DFT results

Task: estimate the HSE06 result for CCoGaMo in No. 187.
Answer: volume of the unit cell 92.90 Å³ and number of atoms in the cell 8

Task: estimate the SevenNet-0 (machine-learned potential) result for AgSScSe₂Sr in No. 63.
Answer: conventional cell volume 557.6 Å³ and number of atoms in the cell 24

Q: What does PBE give for CuPt-ordered AlAs₂Ga?
A: The unit cell volume (hexagonal axes) is 284.0 Å³, the number of atoms in the cell is 12 and the volume per atom is 23.67 Å³.

Q: What does r2SCAN give for HfTaCSb in P63mc?
A: The volume of the unit cell is 132.1 Å³, the number of atoms in the cell is 8 and the volume per atom is 16.52 Å³.

Q: What does LAK give for CoMn in No. 187?
A: The conventional cell volume is 21.06 Å³ and the number of atoms in the cell is 2.

Q: What does PBE0 give for CuOSeY in No. 129?
A: The conventional cell volume is 131.7 Å³, the number of atoms in the cell is 8 and the volume per atom is 16.46 Å³.

Task: estimate the r2SCAN result for Nd₃SrTe₄ in No. 166.
Answer: unit-cell volume (hexagonal axes, Z = 3) 799.2 Å³ and volume per atom 33.30 Å³

Task: estimate the HSE06 result for TiO₂ (titanium dioxide) in No. 227.
Answer: unit cell volume 581.4 Å³, number of formula units Z 16 and volume per atom 12.11 Å³